Calculations on orthorhombic Ga2Se3 (Imm2) with r²SCAN+rVV10 and r²SCAN yield an elastic constant C44 of 30.1 GPa, an elastic constant C55 of 29.5 GPa and an elastic constant C66 of 11.1 GPa.
With r2SCAN, we obtain for Ag2TaNbO6 (P21212) a Ta-site V_zz of 5.04 ×10²¹ V/m², a Ta quadrupolar asymmetry parameter η_Q of 0.69, an absolute value of the nuclear quadrupole coupling constant of tantalum of 386 MHz, a highest Ta NQR frequency of 78.6 MHz, a Nb-site V_zz of 1.86 ×10²¹ V/m² and a Nb quadrupolar asymmetry parameter η_Q of 0.87.
Calculations on tetragonal SrNiRuP₂ (I4̄m2) with r2SCAN yield a real dielectric function ε_1(633 nm) of 0.11 and an imaginary dielectric function ε_2(633 nm) of 12.
With r²SCAN+U, we obtain for double perovskite Pb₂MnWO₆ (Pnma) a splitting between the top valence band and the next same-spin band of 0.00 eV.
Calculations on monoclinic La₂Bi₄O₉ (C2) with HSE06 yield a calculated min. direct gap of 2.67 eV, a calculated E_g (with SOC) of 2.49 eV and a calculated minimum vertical band gap in the presence of SOC of 2.60 eV.
With r²SCAN + spin-orbit coupling, we obtain for mobile electrons in tetragonal TiSn₂O₆ (P4₂/mnm) a thermoelectric power (TEP) at room temperature with doping of 1e+18 per cubic centimetre of -514 μV K⁻¹, a thermoelectric power (TEP) at room temperature with doping of 1e+19 per cubic centimetre of -318 μV K⁻¹, a thermoelectric power (TEP) at room temperature with doping of 1e+20 per cubic centimetre of -141 μV K⁻¹ and a thermoelectric power (TEP) at room temperature with doping of 1e+21 per cubic centimetre of -45 μV K⁻¹.
With r²SCAN+rVV10, we obtain for monoclinic C₁₂H₁₀FN₃O (P2₁) an electron DOS mass m_de of 13 m_0, a 300 K effective density of conduction-band states N_C of 1.2e+21 cm^-3, a spacing of the two lowest CBs of 0.00 eV, an effective mass of a hole (m*_h) of 5.0 m_0, a density-of-states mass m_d* for holes of 4.1 m_0 and an effective valence band density of states (300 K) of 2.1e+20 cm^-3.
With HSE06, we obtain for Pb3HgZn3S7 (R3m) an average volume per atom of 26.6 Å3/atom.